Simulation summary

Formula, Symmetry, Theory, Result
rhombohedral NiFeP2O8, #146, r2SCAN+U, E_above_hull 119 meV/atom; crystallographic density Dx 3.60 g cm⁻³
Sr2Ca2Au, C2/m, r2SCAN, E_above_hull 72 meV/atom; cohesive energy (E_coh) 2.56 eV atom⁻¹; crystallographic density Dx 3.63 g cm⁻³; formation energy per atom including spin-orbit coupling -0.328 eV atom⁻¹